First-principles data

r2SCAN+rVV10 predicts that HfPbO4 in I41md has a volume of the unit cell (Z = 4) of 316.5 Å³.
PBE+D3(BJ) gives Hf₂Pt₃S₂Se₈ in P3̄m1, No. 164 a volume of the unit cell (Z = 1) of 323.3 Å³ and a volume per atom of 21.55 Å³.
r2SCAN meta-GGA predicts that MgRuGa in I4mm, No. 107 has a volume of the unit cell of 91.92 Å³ and a number of formula units Z of 2.
r2SCAN+rVV10 predicts that α-arsenic telluride in C2/m, No. 12 has a volume of the unit cell of 585.8 Å³, a number of formula units Z of 4 and a volume per atom of 29.29 Å³.
r2SCAN meta-GGA predicts that Sr₂Cu₂CoO₂S₂ in I4/mmm, No. 139 has a volume of the unit cell of 279.5 Å³ and a number of formula units Z of 2.
r2SCAN meta-GGA gives SrPtSb2 in Cmcm a volume of the unit cell of 432.1 Å³ and a number of formula units Z of 4.
r2SCAN meta-GGA gives Li₇O₂ in P3̄m1, No. 164 a volume of the unit cell (9 atoms) of 127.6 Å³.
r2SCAN meta-GGA predicts that Rh₄O₃ in R3̄m, No. 166 has a volume of the unit cell (hexagonal axes) of 502.7 Å³ and a number of formula units Z of 6.
r2SCAN meta-GGA predicts that GeSi9C2 in Cm has a volume of the unit cell of 397.9 Å³ and a number of formula units Z of 2.
DFT (PBEsol) gives IrFe2Ni in P4/mmm a volume of the unit cell (Z = 1) of 47.92 Å³ and a volume per atom of 11.98 Å³.
DFT (PBEsol) predicts that Au₃Ag₃Al₂ in P6̄2m, No. 189 has a volume of the unit cell (8 atoms) of 131.9 Å³ and a volume per atom of 16.49 Å³.
r2SCAN meta-GGA predicts that SrCoMnN₂ in P1, No. 1 has a volume of the unit cell of 1111 Å³ and a number of formula units Z of 16.
GFN1-xTB (tight binding) predicts that Ga₄Al₃As₇ in R3, No. 146 has a volume of the unit cell (hexagonal axes) of 964.8 Å³ and a number of formula units Z of 3.
EAM (force field) gives TiAu₄ in I4/m, No. 87 a volume of the unit cell (10 atoms) of 174.2 Å³.
r2SCAN meta-GGA gives ordered ZnS₀.₆Se₀.₄ in C2, No. 5 a volume of the unit cell of 415.5 Å³ and a number of atoms in the cell of 20.
r2SCAN meta-GGA gives Tm₃Bi₁₃O₂₄ in P1, No. 1 a volume of the unit cell (40 atoms) of 684.0 Å³.
HSE06 hybrid DFT gives CuCNS in Cmc2₁, No. 36 a volume of the unit cell of 286.0 Å³, a number of atoms in the cell of 16 and a volume per atom of 17.88 Å³.
r2SCAN meta-GGA predicts that Sc₂ZrN₃ in P6₃/mmc, No. 194 has a volume of the unit cell (12 atoms) of 139.1 Å³.
DFT-LDA predicts that CdCuV₂O₇ in C2, No. 5 has a volume of the unit cell of 265.0 Å³ and a number of formula units Z of 2.
rVV10 gives zirconium ditelluride in R3̄m, No. 166 a volume of the unit cell (hexagonal axes, 9 atoms) of 291.3 Å³.
r2SCAN+rVV10 predicts that AgAl₅Te₈ in P4̄2m, No. 111 has a volume of the unit cell of 436.4 Å³ and a number of atoms in the cell of 14.
PBE+D3(BJ) gives zinc-blende GaBi in F-43m a volume of the unit cell (8 atoms) of 260.9 Å³ and a volume per atom of 32.61 Å³.
optB88-vdW gives 1T-platinum diselenide (remark: doubtful: it relaxed to a cell whose proportions differ from the given one's by over 8%) a volume of the unit cell (3 atoms) of 65.44 Å³.
HSE06 hybrid DFT predicts that Fe₃ScO₆ in R32, No. 155 has a volume of the unit cell (hexagonal axes, 60 atoms) of 627.0 Å³.
r2SCAN meta-GGA gives In₇Ga in Fm3̄m, No. 225 a volume of the unit cell of 808.0 Å³, a number of formula units Z of 4 and a volume per atom of 25.25 Å³.
DFT (PBEsol) predicts that Lu₂S in P3̄m1, No. 164 has a volume of the unit cell of 67.92 Å³ and a number of formula units Z of 1.
HSE06 hybrid DFT predicts that chalcopyrite-type zinc tin antimonide has a volume of the unit cell of 506.7 Å³ and a number of atoms in the cell of 16.
r2SCAN meta-GGA gives Ta₂BC in Cmcm, No. 63 a volume of the unit cell (16 atoms) of 181.1 Å³.
PET-OMAD-S (machine-learned potential) gives W5Mo in Cmmm a volume of the unit cell of 187.8 Å³, a number of atoms in the cell of 12 and a volume per atom of 15.65 Å³.
HSE06 hybrid DFT gives Rb₂AgRhCl₆ in Fm3̄m, No. 225 a volume of the unit cell of 1038 Å³ and a number of formula units Z of 4.
r2SCAN meta-GGA gives Al6C3N2 in R-3m a volume of the unit cell (hexagonal axes, Z = 3) of 369.6 Å³ and a volume per atom of 11.20 Å³.
r2SCAN+U gives PbNiCr₂O₈ in P3̄m1, No. 164 a volume of the unit cell of 171.7 Å³ and a number of atoms in the cell of 12.